Computed values

Crystal, Space group, Theory, Calculated band gap [eV]
C5H9LiO2, "P21/c, #14", HSE06 hybrid DFT, 7.1